DFT results

Compound & Space group & Theory & Result \\
\hline
orthorhombic Ge$_2$N$_2$O & Cmc2$_1$ & DFT-PBEsol & cell volume (20 atoms) 279.4 Å³ \\
Zn2SeTe & P-4m2 & Stillinger-Weber (force field) & cell volume 102.6 Å³; number of atoms in the cell 4 \\
cubic SiSn$_7$ & P-43m & DFT-PBE & cell volume (8 atoms) 273.3 Å³ \\
GaAlAsSb & R3m & DFT-PBE & cell volume (hexagonal axes) 322.9 Å³; number of formula units Z 3 \\
monoclinic Au$_2$Ba$_8$PtRh & P2/m & DFT (r2SCAN) & cell volume (Z = 1) 546.8 Å³; volume per atom 45.57 Å³ \\
tetragonal ClPbSeTl & P4/nmm & r²SCAN+rVV10 & cell volume (8 atoms) 242.8 Å³ \\
orthorhombic Al$_3$BP$_4$ & Amm2 & hybrid DFT (HSE06) & cell volume 290.0 Å³; number of formula units Z 2 \\
Ni2GeSi & Pmc21 & DFT (LDA) & cell volume 97.57 Å³; number of formula units Z 2 \\
hexagonal CaGa$_2$P$_2$ & P6$_3$/mmc & PET-OMAD-S (machine-learned potential) & cell volume (Z = 2) 205.4 Å³ \\
HfZrO4 & P21/m & PET-OMAD-S (machine-learned potential) & cell volume 131.7 Å³; number of atoms in the cell 12; volume per atom 10.97 Å³ \\
monoclinic Co$_2$O$_3$ & Cm & r²SCAN+U+rVV10 & cell volume 101.8 Å³; number of atoms in the cell 10; volume per atom 10.18 Å³ \\
hexagonal Ag$_3$Mg & P6$_3$/mmc & PET-OMat-S (machine-learned potential) & cell volume 143.8 Å³; number of formula units Z 2 \\
tetragonal GeSi$_3$Ti$_4$Y$_4$ & I4mm & DFT (r2SCAN) & cell volume 496.6 Å³; number of formula units Z 2 \\
LaCrS3 & Pnma & DFT (r2SCAN) & cell volume 396.6 Å³; number of atoms in the cell 20 \\
tetragonal CaCu$_2$P$_2$ & I4/mmm & DFT (r2SCAN) & cell volume 155.2 Å³; number of formula units Z 2; volume per atom 15.52 Å³ \\
anatase-type O$_2$Sn & - & MACE-MPA-0 (machine-learned potential) & cell volume 169.4 Å³; number of atoms in the cell 12 \\